CaMgCu (P-62m), (10-10) slab, film 19.5 angstroms in thickness by vdW-DF3-opt1 (remark: doubtful: it includes the strain energy of another functional's geometry) => surface energy 0.9 J/m²
GaAl7Ta16O48 (Fmmm) by DFT-r2SCAN => shear modulus 127 GPa, Young's modulus 326 GPa
CaZn3Ga2 (Immm) by DFT-r2SCAN => volume 18 Å³ per atom
amorphous Fe–Co–B alloy (70 at.% Fe, 5 at.% Co and 25 at.% B) by DFT-r2SCAN (remark: a learned potential made the glass) => density 7.30 g/cm³
RbAu5 (P6/mmm) by DFT-r2SCAN => mean Bader basin volume (Rb) 23.0 Å³, mean Bader basin volume (Au) 21.8 Å³
Ti2Cu2Si2AsP (P4mm) by DFT-r2SCAN => phonon-limited resistivity at 300 K 24 μΩ cm
In4(P2S6)3 (P2_1/c) by r²SCAN+rVV10 => electron mass within layers 0.33 m_e, electron density of states mass 0.43 m_e, effective density of conduction states at 300 K 7.2e+18 per cm³, distance to the next conduction band 0.13 eV, hole mass 1.2 m_e, hole mass within layers 0.84 m_e
C10H10BrNS (P-1) by r²SCAN+rVV10 => elastic constant (C11) 20.4 GPa, elastic constant (C12) 7.9 GPa, elastic constant (C13) 6.7 GPa, elastic constant (C22) 29.8 GPa, elastic constant (C23) 8.5 GPa, elastic constant (C33) 19.3 GPa